Simulation summary

[r²SCAN] Ni2In-type europium(II) hydride: interband absorption onset energy = 0.44 eV, α_s (opaque sample) = 75 %, light transmittance τ_v of a 10 nm layer = 73 %, spectral width of the hyperbolic regime = 0.00 eV, average interband contribution to Im(ε) in the 800–2500 nm range = 6.8
[r²SCAN] 6H-perovskite Ba3ZrIr2O9: interband absorption onset energy = 0.50 eV, α_s (opaque sample) = 79 %, light transmittance τ_v of a 10 nm layer = 69 %, spectral width of the hyperbolic regime = 0.00 eV, average interband contribution to Im(ε) in the 800–2500 nm range = 2.8